Calculated properties

Calculations on the cobalt palladium zirconium silicide CoPdZrSi2 [F222] with DFT (PBEsol) yield a unit cell volume (20 atoms) of 286.2 Å³. With PET-OMat-S (machine-learned potential), we obtain for Ga2SiTe [I-42d] a unit cell volume of 426.8 Å³ and a number of formula units Z of 4. Calculations on the magnesium chromium iron boride MgCrFe2B4 [Pmmm] with DFT (PBEsol) yield a unit cell volume (8 atoms) of 70.97 Å³. Calculations on PbSi5C6 [P31m] with DFT (PBE) yield a unit cell volume (Z = 1) of 138.7 Å³. Calculations on the iron ruthenium phosphide Fe3RuP4 [C2] with PET-OMat-S (machine-learned potential) yield a unit cell volume (Z = 2) of 195.1 Å³. With DFT (PBE), we obtain for NaHgAsS3 [Cc] a unit cell volume (Z = 4) of 596.6 Å³. With r2SCAN meta-GGA, we obtain for orthorhombic perovskite SrPbO3 a unit cell volume of 295.2 Å³ and a number of formula units Z of 4. Calculations on RuSiO4 [Cmmm] with DFT (PBEsol) yield a unit cell volume (Z = 2) of 109.4 Å³. With DFT (PBEsol), we obtain for the Mg-Li-In compound MgLi2In [I4/mmm] a unit cell volume of 146.6 Å³ and a number of atoms in the cell of 8. Calculations on InAl4Sb5 [R3m] with PET-OMat-S (machine-learned potential) yield a unit cell volume (hexagonal axes) of 942.3 Å³ and a number of atoms in the cell of 30. Calculations on rock-salt MgO with r2SCAN meta-GGA yield a unit cell volume (8 atoms) of 74.32 Å³. With SOGGA, we obtain for the W-Ru-Ni compound WRu2Ni [P4/mmm] a unit cell volume of 52.23 Å³ and a number of atoms in the cell of 4. Calculations on the Ti-Mo compound Ti2Mo3 [R-3m] with r2SCAN meta-GGA yield a unit cell volume (hexagonal axes) of 235.8 Å³ and a number of atoms in the cell of 15. Calculations on the silver barium yttrium telluride AgBaYTe3 [Cmcm] with r2SCAN meta-GGA yield a unit cell volume of 787.2 Å³ and a number of formula units Z of 4. With r2SCAN meta-GGA, we obtain for the Nb-V-Ir compound NbV2Ir [Ama2] a unit cell volume of 235.5 Å³ and a number of formula units Z of 4. With r2SCAN meta-GGA, we obtain for the sodium gold arsenide Na2AuAs [Cmcm] a unit cell volume of 358.7 Å³ and a number of atoms in the cell of 16. With DFT (PBEsol), we obtain for the silver gold iodide AgAuI2 [P63/mmc] a unit cell volume of 276.0 Å³, a number of atoms in the cell of 8 and a volume per atom of 34.50 Å³. Calculations on LiY7Ni7TiF40 [P1] with HSE06 hybrid DFT yield a unit cell volume (56 atoms) of 798.0 Å³. Calculations on the cobalt fluoride CoF4 [P-1] with r2SCAN+U yield a unit cell volume (Z = 3) of 176.4 Å³. Calculations on In3Ga3NP4As [P1] with r2SCAN meta-GGA yield a unit cell volume (Z = 1) of 256.7 Å³. Calculations on the scandium iron silicide Sc3Fe2Si3 [Cmcm] with DFT (PBEsol) yield a unit cell volume of 489.0 Å³ and a number of formula units Z of 4. Calculations on HgAuGaTe2I2 [P21] with r2SCAN+rVV10 yield a unit cell volume (14 atoms) of 491.1 Å³. With r2SCAN meta-GGA, we obtain for CuAlSeS [Cc] a unit cell volume of 318.5 Å³, a number of formula units Z of 4 and a volume per atom of 19.91 Å³. Calculations on BaZrSe3 [Cmc21] with r2SCAN+rVV10 yield a unit cell volume (20 atoms) of 565.6 Å³. Calculations on CaTiSeO6 [P-31m] with DFT (PBEsol) yield a unit cell volume of 225.7 Å³ and a number of formula units Z of 2. With DFT (PBEsol), we obtain for the strontium zinc germanide SrZn2Ge2 [C2/m] a unit cell volume (Z = 2) of 197.6 Å³ and a volume per atom of 19.76 Å³. Calculations on Ge3SiO8 [C2/m] with DFT (PBEsol) yield a unit cell volume (24 atoms) of 216.4 Å³ and a volume per atom of 9.015 Å³. Calculations on Ca12(SeO)(O2)5F12 [P1] with r2SCAN meta-GGA yield a unit cell volume (Z = 1) of 494.6 Å³. With MACE-MPA-0 (machine-learned potential), we obtain for Ga2AlAs3 [Cm] a unit cell volume of 567.6 Å³ and a number of formula units Z of 4. With SevenNet-l3i5 (machine-learned potential), we obtain for the cobalt platinum silicide CoPtSi4 [R-3m] a unit cell volume (hexagonal axes, 18 atoms) of 256.2 Å³ and a volume per atom of 14.23 Å³. With r2SCAN meta-GGA, we obtain for Zr4O5N2 [Fmm2] a unit cell volume of 2124 Å³ and a number of atoms in the cell of 176. With r2SCANh, we obtain for the strontium lanthanum aluminum oxide SrLa3Al4O12 [P4/mmm] a unit cell volume (Z = 1) of 216.4 Å³.